DFT results

Formula	Symmetry	Method	Remark	Result
V6Ru5Ir	P2/m	DFT-r2SCAN	-	unit cell volume (12 atoms) 161.8 Å³
Na$_2$ScIn$_3$Te$_6$	No. 166	r2SCAN+rVV10	-	unit cell volume (hexagonal axes) 1055 Å³; number of formula units Z 3; volume per atom 29.30 Å³
Y$_2$ZnIn	No. 225	r2SCAN+SOC	-	unit cell volume (Z = 4) 395.2 Å³; volume per atom 24.70 Å³
C14 ZrAl$_2$	No. 194	DFT-PBEsol	-	unit cell volume (Z = 4) 208.2 Å³; volume per atom 17.35 Å³
TiNbO$_4$	No. 119	DFT-PBE	-	unit cell volume 150.8 Å³; number of atoms in the cell 12
Er$_2$CI$_2$	No. 164	r2SCAN+rVV10	-	unit cell volume 130.3 Å³; number of atoms in the cell 5
HfP$_2$O$_6$F$_2$	No. 164	SevenNet-l3i5+D3(BJ) (machine-learned potential)	-	unit cell volume (Z = 1) 154.8 Å³
RuGaGe	No. 216	DFT-PBEsol	-	unit cell volume 198.7 Å³; number of formula units Z 4
La$_2$AuZnGe$_2$	No. 187	SOGGA11	-	unit cell volume 146.3 Å³; number of formula units Z 1; volume per atom 24.39 Å³
RbFeO(SO$_4$)	No. 4	DFT-HSE06	-	unit cell volume 286.2 Å³; number of formula units Z 2
KAsSe$_3$	No. 71	MACE-MPA-0 (machine-learned potential)	doubtful: it relaxed to a cell whose proportions differ from the given one's by over 8%	unit cell volume (20 atoms) 653.1 Å³
Ag$_2$NiInF$_8$	No. 10	r2SCAN+U	-	unit cell volume 172.7 Å³; number of atoms in the cell 12
RaSr$_2$RhO$_5$	No. 71	DFT-r2SCAN	-	unit cell volume 277.8 Å³; number of atoms in the cell 18; volume per atom 15.44 Å³
YLu$_3$Co$_4$	No. 8	DFT-PBEsol	-	unit cell volume (Z = 2) 290.1 Å³
Sc$_2$CuPd	No. 225	SCAN	-	unit cell volume (16 atoms) 276.1 Å³
Na3PSe4	Pmn21	DFT-r2SCAN	-	unit cell volume (Z = 2) 477.0 Å³